With r²SCAN+U+rVV10, we obtain for KCdCoCl5 in C2/c a ⟨V_Bader⟩(K) of 21.5 Å3, a ⟨V_Bader⟩(Cd) of 16.0 Å3, a ⟨V_Bader⟩(Co) of 13.0 Å3 and a ⟨V_Bader⟩(Cl) of 32.1 Å3.
Calculations on Mg3TiIr2 in No. 227 with r2SCAN yield a ⟨V_Bader⟩(Mg) of 7.2 Å3, a ⟨V_Bader⟩(Ti) of 9.5 Å3 and a ⟨V_Bader⟩(Ir) of 37.0 Å3.
Calculations on CsK2TlBr6 in R3 with r²SCAN+rVV10 yield a ⟨V_Bader⟩(Cs) of 39.9 Å3, a ⟨V_Bader⟩(K) of 22.4 Å3, a ⟨V_Bader⟩(Tl) of 19.8 Å3 and a ⟨V_Bader⟩(Br) of 43.9 Å3.
Calculations on ScRuPdAl in P4mm with r2SCAN yield a ⟨V_Bader⟩(Sc) of 9.9 Å3, a ⟨V_Bader⟩(Ru) of 22.6 Å3, a ⟨V_Bader⟩(Pd) of 21.9 Å3 and a ⟨V_Bader⟩(Al) of 6.8 Å3.